Simulation summary

With r2SCAN+rVV10 shifted to the HSE06 gap, we obtain for HgRb2S4Ti (space group Fddd) a long-wavelength refractive index of 2.16, an ε_∞ of 4.68, a RI at 589 nm of 2.30, an optical anisotropy Δn in the long-wavelength limit of 0.089, an optical anisotropy Δn (589 nm) of 0.082 and a ν_d of 10.

Calculations on FeH6NaPr (space group P3m1) with r2SCAN shifted to the HSE06 gap yield a long-wavelength refractive index of 2.23, an ε_∞ of 4.98, a RI at 589 nm of 2.33, an optical anisotropy Δn in the long-wavelength limit of 0.126, an optical anisotropy Δn (589 nm) of 0.146 and a ν_d of 16.

Calculations on HInSnSr (space group P3m1) with r2SCAN+rVV10 shifted to the HSE06 gap yield a long-wavelength refractive index of 3.69, an ε_∞ of 13.6, a RI at 589 nm of 4.86, an optical anisotropy Δn in the long-wavelength limit of 0.603, an optical anisotropy Δn (589 nm) of 0.798 and a direct absorption edge (α = 1 μm⁻¹) of 1.26 eV.

With r2SCAN+rVV10 shifted to the HSE06 gap, we obtain for C10H10FeN4O10 (space group P-1) a long-wavelength refractive index of 1.68, an ε_∞ of 2.82, a RI at 589 nm of 1.71, an optical anisotropy Δn in the long-wavelength limit of 0.390, an optical anisotropy Δn (589 nm) of 0.423 and a direct absorption edge (α = 1 μm⁻¹) of 2.49 eV.

Calculations on B6GaO12PZn3 (space group R3m) with r2SCAN shifted to the HSE06 gap yield a long-wavelength refractive index of 1.84, an ε_∞ of 3.40, a RI at 589 nm of 1.87, an optical anisotropy Δn in the long-wavelength limit of 0.023, an optical anisotropy Δn (589 nm) of 0.026 and a ν_d of 46.

Calculations on Br6Cs2S (space group Fm-3m) with r2SCAN+rVV10 shifted to the HSE06 gap yield a long-wavelength refractive index of 2.38, an ε_∞ of 5.68, a RI at 589 nm of 2.79, a direct absorption edge (α = 1 μm⁻¹) of 2.46 eV, a computed absorption threshold measured from the band-gap energy of 0.28 eV and a direct absorption edge (α = 10 μm⁻¹) of 2.56 eV.

With r2SCAN+U+rVV10 shifted to the HSE06 gap, we obtain for BaAg2MnBr8 (space group P-1) a long-wavelength refractive index of 2.79, an ε_∞ of 7.79, a RI at 589 nm of 1.84, an optical anisotropy Δn in the long-wavelength limit of 1.555, an optical anisotropy Δn (589 nm) of 1.471 and a direct absorption edge (α = 1 μm⁻¹) of 1.04 eV.

With r2SCAN+rVV10 shifted to the HSE06 gap, we obtain for Pb4PoS4Sn (space group R3m) a long-wavelength refractive index of 4.42, an ε_∞ of 19.6, a RI at 589 nm of 5.38, an optical anisotropy Δn in the long-wavelength limit of 0.051, an optical anisotropy Δn (589 nm) of 0.259 and a direct absorption edge (α = 1 μm⁻¹) of 0.67 eV.